DFT results

Q: What does r2SCAN meta-GGA give for Rh2PtCu (space group R3m, #160)?
A: The DOS(EF) (with SOC) is 1.22 per eV per atom and the cohesion energy calculated with SO coupling is 4.91 eV/atom.

Q: What does r2SCAN meta-GGA give for ordered Hf0.5Zr0.5Ir3 (space group P4/mmm, #123)?
A: The DOS(EF) (with SOC) is 0.67 per eV per atom and the cohesion energy calculated with SO coupling is 7.06 eV/atom.

Task: estimate the r2SCAN meta-GGA result for Ca3RhSn3 (space group C2/m, #12).
Answer: DOS(EF) (with SOC) 0.45 per eV per atom

Task: estimate the r2SCAN meta-GGA result for HfTiMnFe (space group F-43m).
Answer: DOS(EF) (with SOC) 0.97 per eV per atom and cohesion energy calculated with SO coupling 4.72 eV/atom

Task: estimate the r2SCAN meta-GGA result for NiAs-type BeTe (space group P63/mmc).
Answer: DOS(EF) (with SOC) 0.12 per eV per atom

Task: estimate the r2SCAN meta-GGA result for Ca2LaIr (space group Pnma, #62).
Answer: DOS(EF) (with SOC) 0.61 per eV per atom and cohesion energy calculated with SO coupling 4.00 eV/atom

Q: What does r²SCAN+rVV10 give for Tl3Y2PaS6 (space group C2/m)?
A: The DOS(EF) (with SOC) is 0.47 per eV per atom.

Task: estimate the r2SCAN meta-GGA result for LaCoHf2N4 (space group Cmcm, #63).
Answer: DOS(EF) (with SOC) 0.23 per eV per atom and cohesion energy calculated with SO coupling 6.47 eV/atom

Task: estimate the r2SCAN meta-GGA result for Hf2Ni9As (space group P4/mmm, #123).
Answer: DOS(EF) (with SOC) 0.32 per eV per atom

Q: What does r²SCAN+rVV10 give for V2WTe6 (space group C2/m, #12)?
A: The DOS(EF) (with SOC) is 0.17 per eV per atom.

Task: estimate the r2SCAN meta-GGA result for SrLaAuSi3 (space group Fmmm, #69).
Answer: DOS(EF) (with SOC) 0.43 per eV per atom

Q: What does r²SCAN+rVV10 give for K2PuHfTe4 (space group P2/m, #10)?
A: The DOS(EF) (with SOC) is 0.54 per eV per atom.

Task: estimate the r2SCAN meta-GGA result for PaSc2Os3 (space group P-3m1, #164).
Answer: DOS(EF) (with SOC) 0.31 per eV per atom

Task: estimate the r2SCAN meta-GGA result for HfPd5 (space group C2/m, #12).
Answer: DOS(EF) (with SOC) 0.36 per eV per atom

Task: estimate the r2SCAN meta-GGA result for Ca2Au (space group Pnma, #62).
Answer: DOS(EF) (with SOC) 0.65 per eV per atom

Task: estimate the r2SCAN meta-GGA result for Ca2Pd3ZnSn4 (space group P-4m2, #115).
Answer: DOS(EF) (with SOC) 0.42 per eV per atom

Task: estimate the r2SCAN meta-GGA result for WRh9Ga2 (space group P4/mmm, #123).
Answer: DOS(EF) (with SOC) 0.92 per eV per atom

Q: What does r2SCAN meta-GGA give for Sc2NiPt (space group P4/mmm, #123)?
A: The DOS(EF) (with SOC) is 0.61 per eV per atom and the cohesion energy calculated with SO coupling is 5.32 eV/atom.

Q: What does r2SCAN meta-GGA give for WFeSi (space group Pnma, #62)?
A: The DOS(EF) (with SOC) is 0.67 per eV per atom and the cohesion energy calculated with SO coupling is 5.77 eV/atom.

Q: What does r2SCAN meta-GGA give for Pt9Sn2Ge (space group P4/mmm)?
A: The DOS(EF) (with SOC) is 0.39 per eV per atom.

Task: estimate the r²SCAN+rVV10 result for La2SnP (space group Cmcm, #63).
Answer: DOS(EF) (with SOC) 0.48 per eV per atom

Q: What does r2SCAN meta-GGA give for BiAlOsO6 (space group P312, #149)?
A: The DOS(EF) (with SOC) is 0.17 per eV per atom.

Q: What does r2SCAN meta-GGA give for Ti4Bi2P (space group I4/mcm, #140)?
A: The DOS(EF) (with SOC) is 0.77 per eV per atom.

Q: What does r2SCAN meta-GGA give for Hf4Ni2Al5 (space group P2/m, #10)?
A: The DOS(EF) (with SOC) is 0.41 per eV per atom and the cohesion energy calculated with SO coupling is 5.12 eV/atom.

Q: What does r2SCAN meta-GGA give for Sc2W4Ga3C3 (space group C2/c, #15)?
A: The DOS(EF) (with SOC) is 0.41 per eV per atom.

Q: What does r2SCAN meta-GGA give for TaCrAl (space group Amm2, #38)?
A: The DOS(EF) (with SOC) is 0.56 per eV per atom and the cohesion energy calculated with SO coupling is 5.03 eV/atom.

Q: What does r2SCAN meta-GGA give for Sc5Si2Bi2 (space group Cmce)?
A: The DOS(EF) (with SOC) is 0.57 per eV per atom.

Q: What does r2SCAN meta-GGA give for ordered In0.75Ga0.25Sn (space group P4/mmm, #123)?
A: The DOS(EF) (with SOC) is 0.46 per eV per atom.

Task: estimate the r²SCAN+rVV10 result for In6SnBi4 (space group P-6m2).
Answer: DOS(EF) (with SOC) 0.46 per eV per atom

Q: What does r2SCAN meta-GGA give for HfZrTiPd4P4 (space group Pm)?
A: The DOS(EF) (with SOC) is 0.11 per eV per atom.

Q: What does r²SCAN+rVV10 give for Sc2SnPo4 (space group C2/m)?
A: The DOS(EF) (with SOC) is 0.10 per eV per atom.

Q: What does r²SCAN+rVV10 give for Bi5S7 (space group C2/m, #12)?
A: The DOS(EF) (with SOC) is 0.27 per eV per atom.